DFT results

crystal, symmetry, system, functional, surface ionization energy [eV]
KSi₂P₃(001) surface, "C2/c, #15", "terminated by P over K, from the bulk band edges", HSE06 hybrid DFT, 4.80
BiSbO3, Pnnm, "(010) surface, ending in Bi over O, from the bulk band edges", r2SCAN+rVV10, 5.01
delafossite CuScO2, R-3m, (01-12) surface, r2SCAN+rVV10, 4.78
ordered Mg₀.₅Cd₀.₂₅Hg₀.₂₅Se(11-20) surface, "P3m1, #156", film 4.3 angstroms in thickness, HSE06 hybrid DFT, 6.50
GaYSr₂Te₅(100) surface, "Cmc2₁, #36", "terminated by GaYSr2Te5 over GaYSr2Te5, from the bulk band edges", r2SCAN+rVV10, 4.92
CuAsSe₂(100) surface, "Pna2₁, #33", film 7.6 angstroms in thickness, DFT-LDA, 5.20
strontium yttrium tantalate(001) surface, "I4/m, #87", "terminated by YTaO₄ over O, from the bulk band edges", HSE06 hybrid DFT, 6.00
dipotassium sulfide(111) surface, "Fm-3m, #225", -, r2SCAN+rVV10, 3.39
GeSb₄Te₆S(0001) surface, "P-3m1, #164", "terminated by Te over Sb and Te, from the bulk band edges", r2SCAN+rVV10, 4.57
FeNaCs₂F₆(111) surface, "Fm-3m, #225", -, r2SCAN meta-GGA, 5.05
Cs₃SbS₄·H₂O(001) surface, "P2₁/c, #14", "terminated by Cs over S, from the bulk band edges", r2SCAN+rVV10, 4.62
CdHg₂S₃(110) surface, "Cmc2₁, #36", "terminated by HgCdS₂ over Hg₂S₂, from the bulk band edges", HSE06 hybrid DFT, 6.11
Ti₃La₂O₉(31-1) surface, "C2/m, #12", "terminated by La₂O₃ over Ti₃O₆, from the bulk band edges", r2SCAN meta-GGA, 4.79
magnesium cyanamide(11-20) surface, "R-3m, #166", film 8.2 angstroms in thickness, DFT-LDA, 5.60
BeCu₂SiS₄(001) surface, "I-42m, #121", "terminated by a half-occupied layer of Cu over 2 S, from the bulk band edges", r2SCAN meta-GGA, 4.46
Zn2SnGeP4, I-4, "(101) surface, ending in half a plane of P over Zn, P and Ge, from the bulk band edges", HSE06 hybrid DFT, 5.30